Within r2SCAN meta-GGA, the (Ge_{Al}–Ge_{Al}) defect complex in alpha-Al₂O₃ is found to have a metastable transition level above valence band (+2/+1) of 4.55 eV, a metastable transition level above valence band (+1/0) of 3.98 eV, a metastable transition level above valence band (0/-1) of 5.63 eV, a metastable transition level above valence band (-1/-2) of 4.92 eV and a metastable transition level above valence band (-2/-3) of 7.17 eV.

orthorhombic La₂IrGa₃ (Fmmm) was studied in r2SCAN meta-GGA, where its states at Fermi level with spin-orbit coupling equals 0.64 per eV per atom.

The 237Np Mössbauer parameters of rhombohedral Rb₄ScNp₃Te₈ (R3̄m) was studied in r2SCAN+rVV10, where its isomer shift against NpAl2 (Np) equals 25 mm/s.

Within DFT (PBEsol), orthorhombic B₂NP (Pmn2₁) is found to have an energy of formation of -0.41 eV per atom.

Within r2SCAN meta-GGA, monoclinic SrPd₇Sb₂P₂ (C2/m) is found to have an interband ε2 (3 eV) of 8.9 and an interband ε2 (5 eV) of 6.2.

LaFeO₃(100) contacted by BaNbO₃(110) was studied in r2SCAN+rVV10 with HSE06 band edges (remark: this method failed a lab check: a barrier's change between two metals on one substrate), where its electron barrier equals 0.92 eV and its hole barrier equals 2.74 eV.

Te on As's site next to a vacancy of As in zinc-blende GaAs (F-43m) was studied in HSE06 hybrid DFT (remark: Te_As–v_As can rearrange into a lower defect), where its net spin moment (charge +2) equals 0 μB.

orthorhombic YZn₃ (Pnma) was studied in r2SCAN meta-GGA, where its absorption of a small sphere in water (400 to 700 nm) equals 14 μm²/μm³ and its absorption of a small sphere in water (700 to 1350 nm) equals 4.9 μm²/μm³.

Within r2SCAN meta-GGA, tetragonal Sc₂CrRu₅B₂ (P4/mbm) is found to have a nearest neighbours (Ru–B) of 2.20 Å, a nearest neighbours (Cr–Ru) of 2.54 Å and a nearest neighbours (Sc–B) of 2.65 Å.

rock-salt RbCl (Fm3̄m) was studied in MS2, where its energy of formation equals -2.08 eV per atom. Measurements on it find a formation enthalpy of -430.4 kJ/mol (rock-salt, 298 K).

Holes in Al17O21N3 (P1) was studied in r2SCAN + spin-orbit coupling (remark: The holes are so heavy that they may hop rather than move in bands, which the calculation assumes), where its Seebeck coefficient at 900 K (doping 1e+18 per cm³) equals 812 μV/K, its Seebeck coefficient at 900 K (doping 1e+19 per cm³) equals 614 μV/K, its Seebeck coefficient at 900 K (doping 1e+20 per cm³) equals 416 μV/K and its Seebeck coefficient at 900 K (doping 1e+21 per cm³) equals 218 μV/K.

Within r2SCAN with HSE06 band edges, the point defect Al_{Si} in α-CaSiN₂ (Wyckoff position 8c at (0.18, 0.23, 0.44), growth conditions giving the defect its lowest formation energy) (remark: further charges may be stable) is found to have a formation energy with Fermi level at valence band top (charge 0) of 2.18 eV and a formation energy with Fermi level at valence band top (charge -1) of 2.84 eV.